Compound & Space group & Case & Method & Remark & Result \\
\hline
Ge1 Na2 Zn1 & Cmcm, orthorhombic & electrons & r²SCAN + spin-orbit coupling & The undoped crystal's own electrons and holes change the coefficient by 10 μV/K or more up to 10²⁰ per cm³ at 300 K, up to 10²⁰ at 600 K and up to 10²⁰ at 900 K, and the second set's often at heavier doping and lower temperature too. Those values hang on the overlap, and on giving electrons and holes the same relaxation time. r2SCAN can close a real gap. HSE06 gives these bands no gap & Seebeck coefficient at 900 K (doping 1e+18 per cm³) -52 μV/K; Seebeck coefficient at 900 K (doping 1e+19 per cm³) -55 μV/K; Seebeck coefficient at 900 K (doping 1e+20 per cm³) -76 μV/K; Seebeck coefficient at 900 K (doping 1e+21 per cm³) -81 μV/K \\
KLiHfCl6 & P-31c & - & r²SCAN+rVV10 & - & mean electron effective mass 17.00 electron masses \\
Ta8Si & I4/mmm & - & PET-OMat-S (machine-learned potential) & doubtful: the cell is unstable against strain in DFT & shear modulus (Hill average) 47.91 GPa; Young's modulus (Hill average) 132.5 GPa; elastic constant C11 225.7 GPa; elastic constant C12 193.7 GPa; elastic constant C13 152.7 GPa; elastic constant C33 246.1 GPa \\
TlBaPuCl6 & Cc & - & r²SCAN+U & - & energy above hull 59 meV/atom; density 4.94 g/cm³ \\